Simulation summary

compound & space group & method & result \\
\hline
aluminum & Fm-3m & r2SCAN meta-GGA & mean Bader effective charge QB of Al 0.00 e \\
NaMgAuTe2 & P2/c & r²SCAN+rVV10 & mean Bader effective charge QB of Na 0.86 e; mean Bader effective charge QB of Mg 1.64 e; mean Bader effective charge QB of Au -0.53 e; mean Bader effective charge QB of Te -0.98 e \\
Ba2CdPuO6 & P21/c & r²SCAN+U & mean Bader effective charge QB of Ba 1.60 e; mean Bader effective charge QB of Cd 1.34 e; mean Bader effective charge QB of Pu 2.61 e; mean Bader effective charge QB of O -1.19 e \\
Sr4MgFe2O6S2 & P-4m2 & r2SCAN meta-GGA & mean Bader effective charge QB of Sr 1.58 e; mean Bader effective charge QB of Mg 1.66 e; mean Bader effective charge QB of Fe 1.71 e; mean Bader effective charge QB of O -1.36 e; mean Bader effective charge QB of S -1.60 e \\
RbNaRu2O8 & P2/c & r2SCAN meta-GGA & mean Bader effective charge QB of Rb 0.92 e; mean Bader effective charge QB of Na 0.91 e; mean Bader effective charge QB of Ru 2.26 e; mean Bader effective charge QB of O -0.79 e \\
Cs5H3I2 & C2/m & r²SCAN+rVV10 & mean Bader effective charge QB of Cs 0.78 e; mean Bader effective charge QB of H -0.77 e; mean Bader effective charge QB of I -0.81 e \\
BaIr4Ge6 & I-42m & r2SCAN meta-GGA & mean Bader effective charge QB of Ba 1.24 e; mean Bader effective charge QB of Ir -0.83 e; mean Bader effective charge QB of Ge 0.35 e \\
V2Pd9Al & P4/mmm & r2SCAN meta-GGA & mean Bader effective charge QB of V 1.29 e; mean Bader effective charge QB of Pd -0.47 e; mean Bader effective charge QB of Al 1.68 e \\
ScTaCo2Sb2 & Pmn21 & r2SCAN meta-GGA & mean Bader effective charge QB of Sc 1.50 e; mean Bader effective charge QB of Ta 1.25 e; mean Bader effective charge QB of Co -0.89 e; mean Bader effective charge QB of Sb -0.49 e \\
PtSnTe4 & P2/m & r²SCAN+rVV10 & mean Bader effective charge QB of Pt -0.39 e; mean Bader effective charge QB of Sn 0.81 e; mean Bader effective charge QB of Te -0.10 e \\
LaTeO4F & C2/m & r2SCAN meta-GGA & mean Bader effective charge QB of La 2.35 e; mean Bader effective charge QB of Te 3.23 e; mean Bader effective charge QB of O -1.20 e; mean Bader effective charge QB of F -0.78 e \\
ZrTi3 & Cmcm & r2SCAN meta-GGA & mean Bader effective charge QB of Zr -0.47 e; mean Bader effective charge QB of Ti 0.16 e \\